[r2SCAN+D3(BJ)-ATM] HgTl2SnI4 (C2/m): unit-cell volume = 618.3 Å³, number of formula units Z = 2, volume per atom = 38.65 Å³
[PBEsol] BaRh3Ge2 (P6/mmm, No. 191): volume of the conventional unit cell = 107.2 Å³, number of formula units Z = 1, volume per atom = 17.86 Å³
[r2SCAN+D3(BJ)-ATM] Ba3AlO4F (I4/mcm, No. 140): cell volume V (Z = 4) = 596.3 Å³, volume per atom = 16.56 Å³
[PBEsol] Re2Al (I4/mmm, No. 139): conventional cell volume = 84.57 Å³, number of atoms in the cell = 6
[TPSS] Pd3In (Pm-3m, No. 221): unit cell volume (Z = 1) = 63.93 Å³
[r2SCAN] In (I4_1/amd, No. 141): cell volume V = 109.9 Å³, number of atoms in the cell = 4
[PET-OMat-S (machine-learned potential)] CuCNS (P63mc): unit cell volume = 140.1 Å³, number of formula units Z = 2, volume per atom = 17.52 Å³
[PBEsol] MnGaSn (I4mm) (remark: not the ground state): cell volume V (6 atoms) = 95.66 Å³, volume per atom = 15.94 Å³
[PBE] SnSi3O8 (C2, No. 5): unit cell volume = 370.5 Å³, number of formula units Z = 2
[r2SCAN] NaCu2Ga3 (Cmcm, No. 63): cell volume V (24 atoms) = 409.0 Å³
[PET-OMat-S+D3(BJ) (machine-learned potential)] monoclinic Cu2SiS3: conventional cell volume = 409.6 Å³, number of atoms in the cell = 24
[r2SCAN] Cs2BeAlTiO4(AsO4) (Pc): volume of the unit cell = 468.7 Å³, number of atoms in the cell = 28
[AM05] SrZn2N2 (P-3m1): unit cell volume (5 atoms) = 66.26 Å³
[r2SCAN] Zr2AgCu (P4mm, No. 99): cell volume = 74.72 Å³, number of atoms in the cell = 4
[PBE] CuTa2O6 (Immm, No. 71): volume of the unit cell (Z = 4) = 437.0 Å³
[PBE] ZrSiN2O (Cc, No. 9): cell volume V = 313.1 Å³, number of formula units Z = 4, volume per atom = 15.65 Å³
[HSE06] CaPdF6 (Fm-3m, No. 225): unit cell volume (32 atoms) = 571.5 Å³
[PET-OMat-S (machine-learned potential)] Al3Ga5C6 (Pm, No. 6): volume of the unit cell = 171.5 Å³, number of formula units Z = 1, volume per atom = 12.25 Å³
[revPBE+D3] Au2HfAl (Fm-3m, No. 225): unit-cell volume (16 atoms) = 277.0 Å³
[r2SCAN] LaHfTaO6 (P4_2nm, No. 102): volume of the conventional unit cell (18 atoms) = 248.7 Å³
[vdW-DF2] InN: unit cell volume = 68.58 Å³, number of formula units Z = 2, volume per atom = 17.15 Å³
[r2SCAN+rVV10] Sc2OsZn (Fm-3m, No. 225): volume of the conventional unit cell = 272.2 Å³, number of atoms in the cell = 16, volume per atom = 17.01 Å³
[PET-OMAD-S (machine-learned potential)] InB3N2P2 (Cm): unit cell volume (32 atoms) = 410.0 Å³
[r2SCAN] Ba2HfNbTe6 (P2_1/m, No. 11): volume of the unit cell (20 atoms) = 667.2 Å³, volume per atom = 33.36 Å³
[r2SCAN] InAl6Sb3As4 (C2/m, No. 12): unit-cell volume = 591.6 Å³, number of atoms in the cell = 28
[r2SCAN] ilmenite-type LiNbO3: cell volume (hexagonal axes) = 334.1 Å³, number of formula units Z = 6, volume per atom = 11.14 Å³
[PBE] Si2GeSn (R3m, No. 160): cell volume (hexagonal axes) = 297.8 Å³, number of formula units Z = 3
[MACE-MPA-0 (machine-learned potential)] Ta4CoCu3Al4 (Amm2, No. 38): conventional cell volume (Z = 2) = 345.8 Å³
[HSE06] Zr3TiNb4O12N4 (P1): unit cell volume (24 atoms) = 261.4 Å³, volume per atom = 10.89 Å³
[r2SCAN] CaCr6Sn (Cmcm): volume of the unit cell = 553.6 Å³, number of atoms in the cell = 32, volume per atom = 17.30 Å³
[GFN1-xTB (tight binding)] W3MoSe8 (Pmm2, No. 25): unit-cell volume = 228.5 Å³, number of formula units Z = 1
[r2SCAN+U] Li4MnFe3O8 (C2/m, No. 12): unit cell volume = 292.5 Å³, number of formula units Z = 2